Simulation summary

Task: estimate the r2SCAN result for a neutral missing Si atom in ThCr2Si2-type Co<sub>2</sub>LaSi<sub>2</sub> (periodic cell with 25 atoms).
Answer: electronic DOS in a window of about ±0.4 eV centered on the Fermi energy 0.669 states/eV per atom

Task: estimate the TM result for Ru substituting for Ir in Fe<sub>7</sub>Ir (space group P4/mmm, no. 123) (1/4 substitution).
Answer: electronic DOS in a window of about ±0.4 eV centered on the Fermi energy 0.813 states/eV per atom, DOS spin polarization near E<sub>F</sub> 25.42 %, total spin moment m<sub>s</sub> of the cell 70.53 μB and largest atomic spin magnetic moment 2.497 μB

Task: estimate the HSE06 result for a neutral missing Te atom (next to 1 La and 5 Y) in LaTe<sub>4</sub>Y<sub>3</sub> (space group Cmmm, no. 65) (periodic cell with 48 atoms).
Answer: electronic DOS in a window of about ±0.4 eV centered on the Fermi energy 0.514 states/eV per atom

Q: What does rev-vdW-DF2 give for a neutral missing Sn atom (5-fold site) in Ca<sub>2</sub>Pt<sub>4</sub>Sn<sub>3</sub>Zn (space group P-4m2, no. 115) (periodic cell with 30 atoms)?
A: The electronic DOS in a window of about ±0.4 eV centered on the Fermi energy is 0.495 states/eV per atom.

Q: What does r2SCAN+SOC give for a neutral missing Y atom in In<sub>4</sub>Y<sub>3</sub> (space group R-3, no. 148) (periodic cell with 28 atoms)?
A: The electronic DOS in a window of about ±0.4 eV centered on the Fermi energy is 0.570 states/eV per atom.

Task: estimate the BEEF-vdW result for CoMn<sub>6</sub>Pt (space group P4/mmm, no. 123) (remark: doubtful: the run may have ended in a false, metastable or unconverged electronic or spin state).
Answer: electronic DOS in a window of about ±0.4 eV centered on the Fermi energy 1.409 states/eV per atom, DOS spin polarization near E<sub>F</sub> 5.05 % and largest atomic spin magnetic moment 1.911 μB

Task: estimate the BEEF-vdW result for CuFe<sub>3</sub> (space group Cmcm, no. 63).
Answer: electronic DOS in a window of about ±0.4 eV centered on the Fermi energy 0.882 states/eV per atom, DOS spin polarization near E<sub>F</sub> -37.62 % and largest atomic spin magnetic moment 2.513 μB

Task: estimate the PBEsol result for Cu4ZnHgSn2Se4Te4 (space group Amm2).
Answer: electronic DOS in a window of about ±0.4 eV centered on the Fermi energy 0.190 states/eV per atom and E<sub>mix</sub> (ref. Cu<sub>2</sub>HgSnSe<sub>2</sub>Te<sub>2</sub> and Cu<sub>2</sub>ZnSnSe<sub>2</sub>Te<sub>2</sub>, both Fmm2) 3.225 meV atom⁻¹